Simulation summary

[r2SCAN meta-GGA] VBO4 (I-4): unit cell volume = 168.0 Å³, number of atoms in the cell = 12
[HISS] ordered Cd0.6Zn0.4Se0.6Te0.4 (Cm, No. 8): unit cell volume = 567.2 Å³, number of atoms in the cell = 20
[r2SCAN meta-GGA] ordered In0.5Ga0.5Sb (Pmn21, No. 31): unit cell volume (8 atoms) = 255.3 Å³, volume per atom = 31.92 Å³
[r2SCAN meta-GGA] TaMo4C (P4/nmm): unit cell volume = 171.0 Å³, number of formula units Z = 2, volume per atom = 14.25 Å³